First-principles data

compound & symmetry & method & daylight through a 10 nm film [%] & width of hyperbolic range [eV] & mean interband ε2 from 800 to 2500 nm \\
\hline
Hg & Cmmm & r2SCAN & 17 & 0.17 & 0.01 \\
hexagonal SrAgZn & P$\bar{6}$m2 & r2SCAN & 41 & 0.00 & 20 \\
tetragonal CaLa$_4$S$_5$ & I4/m & r²SCAN+rVV10 & 80 & 0.00 & 7.4 \\
monoclinic Sr$_6$IrZn & C2/m & r²SCAN+rVV10 & 50 & 0.00 & 29 \\
orthorhombic SrY$_2$Se$_3$ & Immm & r²SCAN+rVV10 & 87 & 0.00 & 7.0 \\
Sc2TiGaC & P4/mmm & r2SCAN & 18 & 0.00 & 8.0 \\
orthorhombic Ca$_2$Zn$_3$ & Immm & r2SCAN & 36 & 0.00 & 33 \\
monoclinic YSc$_5$S$_6$ & C2/m & r2SCAN & 78 & 0.00 & 3.3 \\